DFT results

C4 Si3 Sn1 (space group P3m1) by DFT (PBEsol) → cell volume V 93.36 Å³, number of atoms in the cell 8
Be3CdHg3S7 (space group R3m) by PET-OMAD-S (machine-learned potential) → cell volume V (hexagonal axes) 839.8 Å³, number of formula units Z 3
Pd5Ni (space group P-62m) by DFT (PBEsol) → volume of the unit cell (6 atoms) 84.27 Å³
MgAl3SiN5 (space group P21) by r²SCAN+rVV10 → volume of the unit cell (40 atoms) 416.8 Å³
Co1 Fe5 (space group P-3m1) by r2SCAN meta-GGA → cell volume V (Z = 1) 69.12 Å³, volume per atom 11.52 Å³
KInS2 (space group R-3m) by r2SCAN meta-GGA → conventional cell volume (hexagonal axes, Z = 3) 287.5 Å³
Fe6 Mo1 Sb4 (space group I4mm) by r2SCAN meta-GGA → unit-cell volume 804.8 Å³, number of atoms in the cell 44
Heusler Pd$_{2}$ZrAl (space group Fm-3m) by PET-OMat (a learned potential that was trained on PBE), at its own relaxed structure and not DFT's → unit-cell volume 269.4 Å³, number of atoms in the cell 16, volume per atom 16.84 Å³
C4 Hf3 Nb3 (space group P3m1) by MACE-MPA-0 (machine-learned potential) → unit-cell volume 142.2 Å³, number of atoms in the cell 10, volume per atom 14.22 Å³
Ba2 Bi1 I1 (space group R-3m) by HSE06 hybrid DFT → volume of the unit cell (hexagonal axes) 571.2 Å³, number of atoms in the cell 12, volume per atom 47.60 Å³
Ca1 O3 Pt1 (space group P6$_{3}$22) by DFT-LDA → volume of the conventional unit cell (Z = 2) 132.0 Å³
Ba2 O6 Ru1 Sn1 (space group Fm-3m) by DFT (PBEsol) → unit cell volume 540.7 Å³, number of formula units Z 4
F6 Sr1 Zn2 (space group P-31m) by r²SCAN+D3(BJ)-ATM → unit-cell volume 126.3 Å³, number of formula units Z 1
Ca3 Cu2 Fe1 N4 (space group P-4m2) by r2SCAN meta-GGA → volume of the unit cell 140.2 Å³, number of formula units Z 1, volume per atom 14.02 Å³
Ba1 Hf2 O6 Sr1 (space group Fm-3m) by WC → volume of the unit cell 563.1 Å³, number of formula units Z 4
Ca1 Cu1 Si3 Sr1 (space group Fmmm) by r2SCAN meta-GGA → volume of the unit cell 1030 Å³, number of atoms in the cell 48
Mg2NiH4 (space group C2/c) by r²SCAN+rVV10 → volume of the conventional unit cell 528.1 Å³, number of formula units Z 8
Cd1 Se2 Te2 Zn3 (space group Cmm2) by PET-OMAD-S+D3(BJ) (machine-learned potential) → cell volume 410.1 Å³, number of formula units Z 2
Hf1 O4 Sn1 (space group Cmmm) by revPBE → unit-cell volume 156.6 Å³, number of formula units Z 2, volume per atom 13.05 Å³
C1 Co1 Y1 (space group P4$_{2}$/mmc) by r2SCAN meta-GGA → unit cell volume (6 atoms) 91.68 Å³
Mo1 Ta1 (space group Pm-3m) by HSE06 hybrid DFT → unit cell volume 33.01 Å³, number of formula units Z 1
(PH4)Cl·3HF (space group R3) by r²SCAN+rVV10 → cell volume V (hexagonal axes) 406.8 Å³, number of atoms in the cell 36
Ca1 O6 Te1 Zr1 (space group Pc) by r2SCAN meta-GGA → cell volume (Z = 2) 236.7 Å³
FePt2 (space group I4/mmm) by r2SCAN meta-GGA → unit cell volume 86.22 Å³, number of formula units Z 2
Bi1 Br1 Mg1 O2 (space group P4mm) by r²SCAN+rVV10 → unit-cell volume 94.65 Å³, number of atoms in the cell 5, volume per atom 18.93 Å³
Ag2 K1 Nb1 Se4 (space group Ama2) by r²SCAN+rVV10 → unit cell volume (32 atoms) 927.7 Å³
Ag2 Ga2 S3 Te1 (space group C2) by r2SCAN meta-GGA → cell volume V 376.6 Å³, number of formula units Z 2, volume per atom 23.54 Å³
Li2 Na1 Sb1 (space group Fm-3m) by HSE06 hybrid DFT → cell volume (16 atoms) 313.6 Å³, volume per atom 19.60 Å³
Ir2 Ni1 (space group P-3m1) by PET-OMat-S (machine-learned potential) → unit cell volume 40.37 Å³, number of formula units Z 1
Sc4Si (space group C2/c) by r2SCAN meta-GGA → unit cell volume 1775 Å³, number of formula units Z 16
Hf1 N4 Si2 (space group Cc) by PET-OMAD-S (machine-learned potential) → unit-cell volume 296.8 Å³, number of formula units Z 4, volume per atom 10.60 Å³
TiTaO4 (space group P2/c) by MACE-MPA-0 (machine-learned potential) → volume of the unit cell 136.5 Å³, number of formula units Z 2